Computed values

At the rev-vdW-DF2 level, Ca4GeTe2S3 (C2) shows a computed band gap of 1.8 eV.
At the r2SCAN level, WGe2 (Pnma) shows an electron phonon coupling lambda of 0.08, a three lowest branches share of lambda of 11 %, a superconducting temperature of 0.00 K, a superconducting temperature anisotropic of 0.00 K, a Sommerfeld coefficient with phonon enhancement of 0.87 mJ/(K² mol of formula units) and a states of both spins at Fermi level of 0.11 per eV per atom.
According to r2SCAN, RbCd2GaO4 (I-42m) has a distance to the next valence band of 0.10 eV.
At the r2SCAN+rVV10 level, MgGa2Te3Se (P1) shows an energy above hull of 43 meV/atom, a cohesive energy of 3.24 eV/atom, a density of 4.91 g/cm³ and a formation energy with spin-orbit coupling of -0.645 eV/atom.
According to r2SCAN, double perovskite Sr2AlTaO6 (Fm-3m) has an elastic constant (C11) of 325 GPa, an elastic constant (C12) of 120 GPa and an elastic constant (C44) of 132 GPa.
At the HSE06 level, Ni on Mg's site in AgMgVO4 (Pnma) shows a transition level above valence band (0/-1) of 3.55 eV and a transition level below conduction band (0/-1) of 0.27 eV.
According to PBEsol, a (100) slab of BaCa2Au2 (I4/mmm) (7.2 Å film) has a density of states within about 0.2 eV of the Fermi level of 0.692 states/eV per atom.
Measurements on IrPSe (pyrite-type derivative) find a density of 10.3 g/cm³ (298 K, ordered, X-ray density). According to r2SCAN+rVV10, IrPSe (Pca21) has a density of 10.19 g/cm³, an energy above competing phases of -147 meV/atom and a cohesive energy of 5.38 eV/atom.
According to r2SCAN, Pd5HgSe (P4/mmm) has a unscreened plasma energy of free electrons of 2.96 eV, a least unscreened plasma energy over polarisations of 2.87 eV, a plasmonic quality −ε1/ε2 at 633 nm of 0.29, a sunlight absorbed by an opaque piece of 37 %, a daylight through a 10 nm film of 23 % and a width of hyperbolic range of 0.00 eV.
At the r2SCAN+rVV10 level, Nb2SeS3 (P3m1) shows a wavelength (dip in reflectance) of 580 nm and a reflectance (dip in reflectance) of 31 %.
According to r2SCAN, HfZrNi2 (Amm2) has a states at Fermi level with spin-orbit coupling of 0.51 per eV per atom and a cohesive energy with spin-orbit coupling of 5.67 eV/atom.
According to HSE06, BaLaMnO4 (I4mm) has a computed gap of one spin of 4.01 eV.
At the r2SCAN with HSE06 band edges level, substitutional F on the O site in Na3SbO3 (I-43m) shows an emission width at 300 K (electron capture at charge +1) of 0.61 eV.
At the r2SCAN level, Fe3CoPd4 (C2/m) shows a states at the Fermi level per eV per atom of its element (Fe 3d) of 0.47, a states at the Fermi level per eV per atom of its element (Co 3d) of 0.56 and a states at the Fermi level per eV per atom of its element (Pd 4d) of 0.13.
According to r2SCAN, CoNi9 (P21) has a density of 9.19 g/cm³ and a states at Fermi level of 1.10 per eV per atom.
According to r2SCAN+U+rVV10, Tl3VCl6 (P21/c) has a sizes of spin moments (with spin-orbit coupling, V) of 1.76 μB and a net spin moment (with spin-orbit coupling) of 2.00 μB per formula unit.
According to HSE06 + spin-orbit coupling, BiSbTe3 (P2/m) has a undoped conductivity over relaxation time (300 K) of 0.30 ×10¹⁸ per Ω m s, a undoped conductivity over relaxation time (600 K) of 2.5 ×10¹⁸ per Ω m s and a undoped conductivity over relaxation time (900 K) of 6.0 ×10¹⁸ per Ω m s.
According to r2SCAN, CaIn(PO4)2 (C2/m) has a formation energy of -2.4 eV per atom.
At the r2SCAN level, Ba6Os2ON6 (R-3) shows a vibrational free energy (50 K) of 40 meV/atom, a vibrational free energy (100 K) of 35 meV/atom, a vibrational free energy (200 K) of 14 meV/atom, a vibrational free energy (298 K) of -17 meV/atom, a vibrational free energy (600 K) of -153 meV/atom and a vibrational free energy (1000 K) of -390 meV/atom.
According to PBEsol+SOC, D022 TaAl3 (I4/mmm) has a lowest optical phonon at the zone centre (negative if imaginary) of 162.8 cm⁻¹.
At the r2SCAN+rVV10 level, Na3PmTb2Se6 (C2/m) (remark: 4f levels left out) shows an energy above hull of 1 meV/atom and a density of 5.42 g/cm³.
At the HSE06 level, BaGa2Po4 (I422) shows a computed band gap of 0.4 eV.
According to HSE06, K2CdBr4 (P21) has a computed least direct gap of 4.49 eV, a computed band gap with spin-orbit coupling of 4.38 eV and a computed least direct gap with spin-orbit coupling of 4.38 eV.
According to HSE06+D3(BJ), W3MoS3Se5 (P3m1) (at 4.5 GPa) has a computed smallest direct gap of 1.706 eV.